DFT results

[HSE03+SOC] SrCaPd2Al4Si2 (C2), biaxially strained by -2.4% in the (100) plane: computed band gap = 0.00 eV
[GGA-PBEsol] Sn3InO (Pm-3m), +2% biaxial strain in the (001) plane, other dimensions held: mean density of states in a window of roughly ±0.2 eV centred on E_F = 0.389 states/eV per atom, energy relative to the unstrained structure = 7.891 meV atom⁻¹, average in-plane stress (tensile positive) = 2.705 GPa
[r2SCAN+rVV10 with HSE06 band edges] GaPO4 (0001) (P3_121)/ZnPdF6 (0001) (R-3) heterostructure: valence-band offset (film minus the substrate) = 1.86 eV, conduction-band offset (film minus the substrate) = 4.67 eV
[r²SCAN] perovskite LaZrO2N: size of the Zr NMR quadrupolar coupling C_Q = 37.1 MHz, highest nuclear quadrupole resonance frequency of zirconium = 11.1 MHz, V_zz(O) = 1.39 ×10²¹ V/m², η_Q(O) = 0.30, size of the O NMR quadrupolar coupling C_Q = 0.858 MHz, highest nuclear quadrupole resonance frequency of oxygen = 0.253 MHz
[r²SCAN] Sr2ZnGe3 (P6_3/mmc): strontium 4d density of states at the Fermi energy per eV per strontium atom = 0.067, zinc 3d density of states at the Fermi energy per eV per zinc atom = 0.006, germanium 4s density of states at the Fermi energy per eV per germanium atom = 0.020, germanium 4p density of states at the Fermi energy per eV per germanium atom = 0.11
[SevenNet-0 (machine-learned potential)] HfNH (F-43m) (remark: without LO-TO splitting): maximum zone-center phonon frequency (no LO-TO splitting) = 1008 cm⁻¹
[r²SCAN] ErFe4Al8 (I4/mmm): formation energy from the elements = -0.38 eV/atom
[r2SCAN+U] Mg14CoVO16 (P4/mmm), at 600 K: κ_ph = 15 W/(m K), κ_L (isotopically pure) = 15 W/(m K), κ_lat (grain size 100 nm) = 8.6 W/(m K), thermal diffusivity due to phonons = 3.6 mm²/s, heat capacity at constant volume (C_v) = 4.08 MJ/(m³ K), C_v-weighted anharmonic phonon linewidth as % of frequency = 2.1
[r2SCAN+rVV10 with HSE06 band edges] ScAlN2 (110) (Pmc2_1) [wurtzite (10-10)]/AgInSe2 (110) (I-42d) heterostructure: valence-band offset (film minus the substrate) = -0.80 eV, conduction-band offset (film minus the substrate) = 2.52 eV
[r²SCAN] m-HfO2, Si(Hf)-Ta(Hf) complex (remark: some electrons of Si_Hf–Ta_Hf(-2) may be the host's own; some electrons of Si_Hf(-2) may be the host's own): E_bind ((Si(Hf)–Ta(Hf))′′ from Si(Hf)′′ + Ta(Hf)×, isolated defects minus complex) = 0.14 eV
[r²SCAN] Na5InS4 (P2_1/m), for T = 300 K: frequency ω at which the normalized cumulative κ_L of 100 nm grains reaches 50% = 41 cm⁻¹, frequency ω at which the normalized cumulative κ_L of 100 nm grains reaches 90% = 179 cm⁻¹
[r²SCAN] TiTa2W2N3 (I4/mmm): cell volume per atom = 11.7 A^3/atom
[r²SCAN] La4AgAuN (Cmcm): volume-normalised absorption cross-section of a small spherical particle in water over 400–700 nm = 28 μm²/μm³, volume-normalised absorption cross-section of a small spherical particle in water over 700–1350 nm = 7.8 μm²/μm³
[r²SCAN] Y3Ir2Al9 (Immm): reflectance at 450 nm = 50 %, reflectance at 550 nm = 55 %, reflectance at 633 nm = 59 %, reflectance at 650 nm = 60 %
[r²SCAN] Na4P2S6 (C2/m): mean onsite force constant of the sodium atoms = 33 N/m, mean onsite force constant of the phosphorus atoms = 380 N/m, mean onsite force constant of the sulfur atoms = 140 N/m
[HSE06+BSE] BaNiO3 (P6_3mc): E_opt (first bright exciton) = 2.683 eV
[r²SCAN] Mg4Ag3In (P4/mmm) (remark: metallic, and in good metals electrons carry most of the heat): PBEsol Wiedemann-Franz electronic thermal conductivity κ_el at 300 K = 99 W/(m K), Pugh's ratio B/G = 2.48, longitudinal sound velocity = 4.09 km/s, sound velocity v_T (shear mode) = 2.09 km/s, Debye-averaged speed of sound = 2.34 km/s, Debye temp. = 261 K, κ_ph,min = 0.65 W/(m K)
[r²SCAN] PdCu5Al6 (Cmmm): d_NN(Cu–Al) = 2.54 Å, d_NN(Pd–Al) = 2.60 Å
[r²SCAN] Ba2Si3O8 (P2_1/c), for T = 300 K: lattice thermal conductivity (κ_l) along [100] = 1.3 W/(m K), lattice thermal conductivity along the b axis = 2.2 W/(m K), lattice thermal conductivity along the c axis = 1.3 W/(m K)
[optPBE-vdW] YAgSSe (P2_1): formation energy from the elements = -1.39 eV/atom
[r²SCAN] Nb4MoIr5 (P4/mmm): d_NN(Mo–Ir) = 2.73 Å, d_NN(Nb–Ir) = 2.79 Å
[r²SCAN] MgZn2Ga (Cmcm): elastic stiffness constant C11 = 136 GPa, elastic stiffness constant C12 = 44.1 GPa, elastic stiffness constant C13 = 31.6 GPa, elastic stiffness constant C22 = 125 GPa, elastic stiffness constant C23 = 49.6 GPa, elastic stiffness constant C33 = 131 GPa
[r²SCAN] (2 1 0) ZrSb surface (P2_13): E_surf = 1.22 J/m^2
[r²SCAN] Ca3Pt5Zn6 (Pmmn): Drude plasma energy ħΩ_p = 3.98 eV, root-mean-square Fermi velocity = 5.54 ×10⁵ m/s, resistivity–mean free path product (ρλ) = 19.0 ×10⁻¹⁶ Ω m², min. plasma freq. = 2.87 eV, highest plasma frequency ω_p in any direction = 5.04 eV, ρ_0λ along the best axis = 11.6 ×10⁻¹⁶ Ω m²